Calculated properties

- Co4Al2InGe (Pmmm): HSEsol (remark: doubtful) conventional cell volume (8 atoms) 97.72 Å³, volume per atom 12.22 Å³
- VF5 (P1): r2SCAN+rVV10 conventional cell volume 884.2 Å³, number of atoms in the cell 48
- Co2CuAl (Fm-3m): revTPSS conventional cell volume 176.5 Å³, number of atoms in the cell 16, volume per atom 11.03 Å³
- In3Ga3Al4P6Sb4 (Cm): PET-OMat-S (machine-learned potential) conventional cell volume (40 atoms) 1040 Å³, volume per atom 25.99 Å³
- TiNi6Al (P4/mmm): DFT (r2SCAN) conventional cell volume (8 atoms) 89.20 Å³, volume per atom 11.15 Å³
- W2Al (P63/mmc): vdW-DF-cx conventional cell volume 91.42 Å³, number of formula units Z 2
- KNaSe (P4/nmm): r2SCAN+D4 conventional cell volume 171.4 Å³, number of formula units Z 2
- ScAgSe2 (P212121): PET-OMat-S+D3(BJ) (machine-learned potential) conventional cell volume (Z = 4) 342.0 Å³
- 1T-PtS2 (P-3m1): SevenNet-l3i5+D3(BJ) (machine-learned potential) conventional cell volume (Z = 1) 53.04 Å³
- Cd3SbCl3 (Pm): hybrid DFT (HSE06) conventional cell volume (Z = 1) 251.4 Å³, volume per atom 35.91 Å³
- Rb2CdVCl6 (Fm-3m): r2SCAN+U+rVV10 conventional cell volume 1044 Å³, number of atoms in the cell 40, volume per atom 26.11 Å³
- CuMgFeO3 (P3m1): r2SCAN+U conventional cell volume (Z = 1) 69.84 Å³